Calculated properties

PdGa8 (I4/mmm)
functional: r2SCAN meta-GGA
N(E$_F$): 0.42 per eV per atom

MgAg$_6$Al (#187)
functional: HSE06 hybrid DFT
D(E) averaged from about 0.2 eV below to about 0.2 eV above E$_F$: 0.280 states/eV per atom

Y$_3$Ni$_4$Si$_4$ (#71)
functional: r2SCAN meta-GGA
L* (CIELAB colour): 74
CIE a*: 2
colour coordinate b*: -2
CIE 1976 a,b chroma: 3

hexagonal boron nitride, $\mathrm{C_{N}}$–$\mathrm{Vac_{B}}$
functional: PBE0
remark: C_N–v_B can rearrange into a lower defect; v_B can rearrange into a lower defect
association energy for $\mathrm{C_{N}}^{0}$ + $\mathrm{Vac_{B}}^{-1}$ → ($\mathrm{C_{N}}$-$\mathrm{Vac_{B}}$)$^{-1}$ (energy released on pairing): 1.48 eV
association energy for $\mathrm{C_{N}}^{-1}$ + $\mathrm{Vac_{B}}^{-1}$ → ($\mathrm{C_{N}}$-$\mathrm{Vac_{B}}$)$^{-2}$ (energy released on pairing): 0.38 eV

BaCaMgBi$_2$ (#36), free holes
functional: r2SCAN + SOC
remark: The undoped crystal's own electrons and holes change the coefficient by 10 μV/K or more up to 10¹⁸ per cm³ at 300 K, up to 10¹⁹ at 600 K and up to 10²⁰ at 900 K, and the second set's often at heavier doping and lower temperature too. Those values, of which some even have their sign reversed, hang on the gap, and on giving electrons and holes the same relaxation time. r2SCAN usually makes a gap too narrow. HSE06 gives these bands a gap of 0.11 eV
max. power factor/τ (Seebeck magnitude ≥ 100 μV/K, T = 300 K): 1.8 ×10¹⁰ W/(m K² s)
max. power factor/τ (Seebeck magnitude ≥ 100 μV/K, T = 600 K): 5.9 ×10¹⁰ W/(m K² s)
max. power factor/τ (Seebeck magnitude ≥ 100 μV/K, T = 900 K): 14 ×10¹⁰ W/(m K² s)

Pd$_2$TeSeO$_6$ (#8), -1% uniaxial strain along [010]
functional: rVV10
unit-cell edge length a: 8.207 angstrom
b-axis lattice constant: 7.044 angstrom
cell parameter along the c axis: 6.468 angstrom
volumetric mass density: 5.697 g/cc
mean nearest-neighbor separation: 1.884 angstrom
shortest Se–X distance (X in the first shell): 1.740 angstrom

L12 TiCo3 (Pm-3m)
functional: r2SCAN meta-GGA
volumetric mass density: 8.08 g/cc
cohesive energy E$_c$: 4.88 eV/atom
electronic density of states at the Fermi level N(E$_F$): 0.85 per eV per atom

Si$_2$BP (#122)
functional: r2SCAN meta-GGA
largest principal value of the r2SCAN BTE lattice thermal conductivity tensor at room temperature: 164.71 W m⁻¹ K⁻¹

CaMg$_5$Sn$_6$ (#12)
functional: r2SCAN meta-GGA
reflectivity at 450 nm: 69 %
reflectivity at 550 nm: 63 %
reflectivity at 633 nm: 64 %
reflectivity at 650 nm: 64 %

MgMnF$_4$ (#14)
functional: r2SCAN+U
effective mass of electrons: 0.56 m_0

HfZrNbAu (#99)
functional: r2SCAN meta-GGA
hyperbolic bandwidth: 0.00 eV
mean imaginary dielectric constant ε₂ due to interband transitions at wavelengths of 800 to 2500 nm: 40

yttrium(III) oxide (Y$_2$O$_3$), $\mathrm{Vac_{Y}}$ migration, bixbyite, q=-3
functional: CCSD(T) embedded in RPA+
remark: not checked against measurements
migration barrier for a second-nearest-neighbor hop of 3.53 Å: 3.01 eV

tetragonal lead titanium oxide, free holes
functional: HSE06 + SOC
thermoelectric power at room temperature and a carrier density of 1e+18 cm⁻³: 486 μV/K
thermoelectric power at room temperature and a carrier density of 1e+19 cm⁻³: 290 μV/K
thermoelectric power at room temperature and a carrier density of 1e+20 cm⁻³: 115 μV/K
thermoelectric power at room temperature and a carrier density of 1e+21 cm⁻³: 29 μV/K

Mg$_3$NbFe$_8$ (#160)
functional: r2SCAN meta-GGA
formation enthalpy: 0.10 eV/atom

Y$_3$Ag$_2$Ga (#164)
functional: r2SCAN meta-GGA
ħω_p (intraband, unscreened): 3.74 eV
minimum unscreened ħω_p over polarizations: 3.52 eV
energy of the lowest plasmon mode: 11.58 eV
−ε$_1$/ε$_2$ at 633 nm: 0.02
solar absorptance α$_s$ (opaque): 47 %
VLT (10 nm film): 35 %

NaPu4Br10 (sodium plutonium bromide) (I4/m)
functional: r2SCAN+U
plasma frequency ω$_p$: 0.32 eV
RMS Fermi velocity: 0.35 ×10⁵ m/s
ρλ: 184 ×10⁻¹⁶ Ω m²
lowest Drude plasma frequency: 0.32 eV
largest intraband plasma frequency: 0.33 eV
electrical resistivity times electron mean free path (ρ·λ) for transport along the best axis: 177 ×10⁻¹⁶ Ω m²